With MACE-MPA-0 (machine-learned potential), we obtain for Ti3O4 (I4/mmm) a cell volume of 142.8 Å³, a number of atoms in the cell of 14 and a volume per atom of 10.20 Å³. With r2SCAN meta-GGA, we obtain for BaY3 (P4/mmm) a unit-cell volume of 154.0 Å³ and a number of formula units Z of 1. Calculations on Dy3Fe20As6 (Fm-3m) with DFT (PBE) yield a cell volume V of 1633 Å³ and a number of atoms in the cell of 116. With DFT (PBEsol), we obtain for SrCaAsCl (Pmmm) a unit-cell volume of 110.2 Å³, a number of atoms in the cell of 4 and a volume per atom of 27.55 Å³. With mBEEF, we obtain for LiZrPdIn (P-43m) a cell volume V (Z = 4) of 277.5 Å³ and a volume per atom of 17.35 Å³. With r2SCAN meta-GGA, we obtain for Cu2HgSnS4 (I-42m) a volume of the conventional unit cell of 341.3 Å³ and a number of formula units Z of 2. Calculations on RuPt3 (P4/nmm) with BEEF-vdW yield a unit-cell volume (8 atoms) of 123.3 Å³. With DFT (PBEsol), we obtain for Nb3V3CoRh (R3) a volume of the conventional unit cell (hexagonal axes, Z = 3) of 347.4 Å³. Calculations on SnGeO4 (Cmmm) with DFT (PBEsol) yield a volume of the conventional unit cell (12 atoms) of 129.5 Å³. With HSE06 hybrid DFT, we obtain for Al3PAs2 (Cmc21) a cell volume V (Z = 4) of 528.5 Å³. Calculations on AlAg (C2/m) with PET-MAD-S 1.6 (machine-learned potential) yield a conventional cell volume (8 atoms) of 131.3 Å³ and a volume per atom of 16.42 Å³. With DFT (PBEsol), we obtain for Heusler TaCo2Al a cell volume V (Z = 4) of 204.2 Å³. With PET-OMat-S (machine-learned potential), we obtain for NbP (I41md) a unit cell volume of 129.2 Å³ and a number of formula units Z of 4. Calculations on Hf3Ni2Ga (P4/mmm) with HSE06 hybrid DFT yield a unit cell volume of 100.6 Å³ and a number of formula units Z of 1. Calculations on BaMg9Cd2 (I41/amd) with r2SCAN meta-GGA yield a cell volume (48 atoms) of 1198 Å³. With r²SCAN+D4, we obtain for Hf3MoTe3O2F16 (C2) a volume of the conventional unit cell (100 atoms) of 1655 Å³ and a volume per atom of 16.55 Å³.